Computed values

Crystal & Symmetry & Method & Result \\
\hline
cubic LiIn & #221 & LDA & volume of the unit cell (2 atoms) 35.64 Å³ \\
monoclinic KAuO$_{2}$ (potassium aurate) & #12 & r2SCAN & unit cell volume 133.7 Å³; number of atoms in the cell 8; volume per atom 16.71 Å³ \\
tetragonal CdTiGa$_{2}$ & #123 & PET-MAD-S 1.6 (machine-learned potential) & volume of the conventional unit cell (4 atoms) 67.35 Å³ \\
Er3Ni2Al2Si2 & Amm2 & PBEsol & unit-cell volume 310.0 Å³; number of atoms in the cell 18; volume per atom 17.22 Å³ \\